Computed values

* YCo3Ni2 [P6/mmm, No. 191]: MS-B86bl (remark: doubtful: it includes the strain energy of another functional's geometry) E_form -0.17 eV/atom